DFT results

r2SCAN+rVV10 run on Pt2Ba6As (space group C2/m) finished: elastic constant (C11) = 18.6 GPa, elastic constant (C12) = 10.5 GPa, elastic constant (C13) = 12.3 GPa, elastic constant (C22) = 34.3 GPa, elastic constant (C23) = 8.1 GPa, elastic constant (C33) = 19.8 GPa
HSE06 hybrid DFT run on Fr3As2Br9 (space group P-3m1) finished: computed least direct gap = 2.61 eV, computed band gap with spin-orbit coupling = 2.56 eV, computed least direct gap with spin-orbit coupling = 2.56 eV
r2SCAN+rVV10 run on BaAg2SnSb2 (space group P-3m1) finished: elastic constant (C11) = 99.3 GPa, elastic constant (C12) = 45.8 GPa, elastic constant (C13) = 38.7 GPa, elastic constant (C33) = 44.9 GPa, elastic constant (C44) = 25.4 GPa, elastic constant (C14) = 6.1 GPa
r2SCAN+rVV10 run on InLi3Te3 (space group Cmc21) finished: bulk modulus = 25 GPa
r2SCAN meta-GGA run on GaRhCa2 (space group P21/m) finished: interband ε2 (3 eV) = 7.8, interband ε2 (5 eV) = 2.7
r2SCAN meta-GGA run on InCa (space group I4/mmm) finished: plasma energy (a) = 3.0 eV, plasma energy (c) = 5.7 eV
r2SCAN meta-GGA run on SrMgBiH (space group P4/nmm) finished: density = 5.524 g/cm³, mean distance to the nearest neighbour = 2.747 Å, lattice constant a = 4.560 Å, lattice constant c = 9.307 Å, mean distance from the Sr site to its 4 nearest neighbours = 2.557 Å
r2SCAN meta-GGA run on Lu2Ba3O6(001) surface (space group I4/mmm), O-terminated, with Ba beneath finished: filled surface states above valence top = 0.11 eV, tensile surface stress averaged over directions = 1.4 N/m
r2SCAN meta-GGA run on RuMnAs (space group Pnma), 99Ru Mössbauer spectrum finished: isomer shift against Ru metal (Ru) = -0.49 mm/s, quadrupole coupling (Ru) = -0.24 mm/s, field gradient Vzz (Ru) = -3.04 ×10²¹ V/m²
r2SCAN+rVV10 with HSE06 band edges run on hexagonal GaTe (space group P63/mmc), Br on Te's site, in the growth that favours it most finished: formation energy with Fermi level at valence band top (charge +1) = 0.65 eV, formation energy with Fermi level at valence band top (charge 0) = 1.46 eV, formation energy with Fermi level at valence band top (charge -1) = 1.93 eV
DFT (PBEsol) run on Ga2NP, (110) film, about 9 Å thick (on the ordered crystal's own axes), with As for the outermost P finished: electron affinity = 3.9 eV
LDA (VWN) run on NiCoFe2 (space group P4/mmm), -4.5% biaxial strain in the (110) plane finished: computed band gap = 0.0 eV